Crystal; Symmetry; System; Theory; Result
AlRh2Sr2; C2/c; -; r2SCAN; "field gradient Vzz (Sr) 7.86 ×10²¹ V/m²; field gradient's asymmetry (Sr) 0.97; quadrupole coupling size (Sr) 58.0 MHz; highest NQR line (Sr) 8.89 MHz; field gradient Vzz (Rh) -10.8 ×10²¹ V/m²; field gradient's asymmetry (Rh) 0.10"
LiPaS5Sn2; Cmc21; -; r²SCAN+rVV10; "energy above hull 54 meV/atom; cohesive energy 4.56 eV/atom; density 4.81 g/cm³; formation energy with spin-orbit coupling -1.141 eV/atom"
OS3Zn4; P-43m; -; r²SCAN + spin-orbit coupling; undoped Seebeck coefficient (900 K) -518 μV/K
CaMgO2; Pmmn; -; r2SCAN; "elastic constant (C44) 92.7 GPa; elastic constant (C55) 78.7 GPa; elastic constant (C66) 97.0 GPa"
film of ZrGe2 on 6H-SiC(000-1); -; -; r2SCAN; interface energy 1.53 J/m²
NaPd2PtSi2; Imm2; -; r2SCAN; "states at the Fermi level per eV per atom of its element (Pd 4d) 0.15; states at the Fermi level per eV per atom of its element (Pt 5d) 0.22; states at the Fermi level per eV per atom of its element (Si 3p) 0.23"
In4LiY5; P4/mmm; at 2 GPa; r2SCAN; density of states within about 0.2 eV of the Fermi level 0.606 states/eV per atom
W5P4; I4/m; -; r2SCAN; "field gradient Vzz (P) 6.00 ×10²¹ V/m²; field gradient's asymmetry (P) 0.72"